formula; space group; functional; remark; result
LaO4Pa; I41/amd; DFT (r2SCAN); -; volume of the conventional unit cell (Z = 4) 336.5 Å³
TeTi; P63/mmc; DFT (r2SCAN); -; "volume of the conventional unit cell 92.72 Å³; number of atoms in the cell 4"
GaLiS2; P-4m2; DFT-PBEsol; -; "volume of the conventional unit cell 77.73 Å³; number of formula units Z 1"
tetragonal YNbO4; I41/a; DFT-PBEsol; -; "volume of the conventional unit cell (24 atoms) 291.1 Å³; volume per atom 12.13 Å³"
B4CdMg; Pmmm; hybrid DFT (HSE06); -; "volume of the conventional unit cell 61.54 Å³; number of formula units Z 1"
ordered NaAlSe0.5S1.5; P1; DFT (r2SCAN); -; "volume of the conventional unit cell 183.4 Å³; number of atoms in the cell 8"
MoNi; Pmma; DFT-PBEsol; -; "volume of the conventional unit cell (Z = 2) 50.79 Å³; volume per atom 12.70 Å³"
Al2LaLuO6; I-42m; DFT (r2SCAN); -; "volume of the conventional unit cell (Z = 2) 206.4 Å³; volume per atom 10.32 Å³"
BiMn2O12Sr3Ti2; C2/m; r2SCAN+U; -; volume of the conventional unit cell (40 atoms) 467.2 Å³
Pd2FeAu; P4/mmm; EAM (force field); -; volume of the conventional unit cell (Z = 1) 58.05 Å³
In3GaTe2Se2; R3m; HSE06+D3(BJ); -; "volume of the conventional unit cell (hexagonal axes, 24 atoms) 709.7 Å³; volume per atom 29.57 Å³"
O4SnW; P213; r2SCAN+rVV10; -; volume of the conventional unit cell (Z = 4) 377.5 Å³
AlRh4Ti5; P4/mmm; DFT (r2SCAN); -; "volume of the conventional unit cell 150.2 Å³; number of formula units Z 1"
Hf2Zr2SO5; P1; DFT (r2SCAN); -; volume of the conventional unit cell (Z = 1) 140.4 Å³
Bi8Ni3Y4; P-42m; r2SCAN+rVV10; -; volume of the conventional unit cell (Z = 1) 375.8 Å³
CdMgTe2; P3m1; PBEsol+D3(BJ); -; "volume of the conventional unit cell 129.9 Å³; number of formula units Z 1; volume per atom 32.47 Å³"
ordered Sr0.5Ca0.5N6; F222; rev-vdW-DF2; -; volume of the conventional unit cell (56 atoms) 793.4 Å³
As2GaIn2Sb; P3m1; DFT-PBEsol; -; "volume of the conventional unit cell 170.9 Å³; number of atoms in the cell 6"
AgLi2PS4; I-42m; DFT-PBEsol; -; "volume of the conventional unit cell 309.6 Å³; number of formula units Z 2"
MoOsTa2; Fm-3m; SevenNet-l3i5 (machine-learned potential); -; "volume of the conventional unit cell 263.7 Å³; number of atoms in the cell 16"
gamma′-AlPt3; -; MACE-MPA-0 (machine-learned potential); -; volume of the conventional unit cell (Z = 1) 60.38 Å³
Pb3S2Te; P-3m1; DFT-PBE; -; volume of the conventional unit cell (6 atoms) 178.0 Å³
CsH4LiN2; P6222; DFT (r2SCAN); -; "volume of the conventional unit cell 287.0 Å³; number of formula units Z 3"
chalcopyrite CuAlS2; I-42d; DFT (r2SCAN); -; "volume of the conventional unit cell 293.1 Å³; number of atoms in the cell 16; volume per atom 18.32 Å³"
Cd2ClP; R3m; PET-OMat-S (machine-learned potential); -; volume of the conventional unit cell (hexagonal axes, 12 atoms) 353.9 Å³
MgCo2As2; Fmmm; DFT (r2SCAN); doubtful; "volume of the conventional unit cell 300.1 Å³; number of formula units Z 4"
Bi4S3Te3; R3m; vdW-DF3-opt2; -; "volume of the conventional unit cell (hexagonal axes) 900.9 Å³; number of formula units Z 3"
Co3O4; Fd-3m; DFT-PBE; -; "volume of the conventional unit cell 532.0 Å³; number of formula units Z 8"
AgGaSeS; Cc; hybrid DFT (HSE06); -; volume of the conventional unit cell (Z = 4) 373.9 Å³
InGa5P6; Cm; DFT (r2SCAN); -; "volume of the conventional unit cell 507.1 Å³; number of formula units Z 2"
HfMoNa2O6; R3; PET-OMat-S (machine-learned potential); -; "volume of the conventional unit cell (hexagonal axes) 367.3 Å³; number of atoms in the cell 30"
Cu3TaTe4; P-43m; DFT-PBEsol; -; "volume of the conventional unit cell 201.6 Å³; number of atoms in the cell 8; volume per atom 25.19 Å³"